Simulation summary

r2SCAN+rVV10 predicts that C8H22CeCl3O3 (P-1) has an on-site magnetic moment m_Ce of 0.96 μB.
r2SCAN gives TaMnGe (Pnma) an on-site magnetic moment m_Ta of -0.22 μB, an on-site magnetic moment m_Mn of 2.50 μB and an on-site magnetic moment m_Ge of -0.04 μB.
r2SCAN+U+rVV10 gives MgMnCl4 (R-3m) an on-site magnetic moment m_Mn of 4.49 μB.
r2SCAN+U gives NaTl2UCl6 (C2/m) an on-site magnetic moment m_U of 2.71 μB.
r2SCAN+U gives Na2PbNpF8 (Pmmm) an on-site magnetic moment m_Np of 2.61 μB.
r2SCAN gives Zr3PdZn3 (Imm2) an on-site magnetic moment m_Pd of 0.05 μB.
r2SCAN gives AgZnCr4S8 (F-43m) an on-site magnetic moment m_Ag of -0.10 μB and an on-site magnetic moment m_Cr of 2.73 μB.
r2SCAN+U+rVV10 gives RbCuMnBr6 (C2) an on-site magnetic moment m_Cu of 0.48 μB and an on-site magnetic moment m_Mn of 4.02 μB.
r2SCAN+rVV10 predicts that CuZnCr4Te8 (F-43m) has an on-site magnetic moment m_Cu of -0.09 μB and an on-site magnetic moment m_Cr of 3.10 μB.
r2SCAN predicts that Sc3CoIr2 (Cmmm) has an on-site magnetic moment m_Co of 1.29 μB.
r2SCAN gives VCr2Mn (F-43m) an on-site magnetic moment m_V of -1.87 μB and an on-site magnetic moment m_Mn of 2.81 μB.
r2SCAN+rVV10 gives Rb4Zr6BCl18 (C2/m) an on-site magnetic moment m_B of -0.04 μB.
r2SCAN predicts that Ti2FeCo2IrAl2 (P-4m2) has an on-site magnetic moment m_Ti of -0.14 μB, an on-site magnetic moment m_Fe of 1.02 μB and an on-site magnetic moment m_Ir of -0.09 μB.
r2SCAN+rVV10 predicts that Ca2EuAsCl3 (P4/mmm) has an on-site magnetic moment m_Eu of 6.81 μB and an on-site magnetic moment m_As of -0.04 μB.
r2SCAN+rVV10 predicts that K2BeVSe4 (Fddd) has an on-site magnetic moment m_V of 1.08 μB and an on-site magnetic moment m_Se of -0.04 μB.
r2SCAN predicts that Ti8FeRh3 (P4/mmm) has an on-site magnetic moment m_Fe of 0.89 μB.
r2SCAN predicts that Co5Si2B (I4/mcm) has an on-site magnetic moment m_Si of -0.04 μB and an on-site magnetic moment m_B of -0.05 μB.
r2SCAN+rVV10 gives Rb4U3PuSe8 (R-3m) an on-site magnetic moment m_U of 2.63 μB and an on-site magnetic moment m_Pu of 5.02 μB.
r2SCAN predicts that Zr3MnCo7Ir (R3m) has an on-site magnetic moment m_Mn of 3.97 μB and an on-site magnetic moment m_Ir of 0.39 μB.
r2SCAN+U+rVV10 gives K3NaCr2Cl9 (P-3m1) an on-site magnetic moment m_Cr of 3.10 μB.
r2SCAN gives Eu2RuRh4B4 (Fmmm) an on-site magnetic moment m_Eu of 6.65 μB and an on-site magnetic moment m_Ru of -0.13 μB.
r2SCAN predicts that Ba3ZnIrO6 (C2/c) has an on-site magnetic moment m_Ir of 0.47 μB.
r2SCAN+rVV10 predicts that K3CePu2Se6 (C2/m) has an on-site magnetic moment m_Ce of 1.03 μB and an on-site magnetic moment m_Pu of 4.83 μB.
r2SCAN+U+rVV10 predicts that Rb3TiBr6 (P21/c) has an on-site magnetic moment m_Ti of 0.89 μB.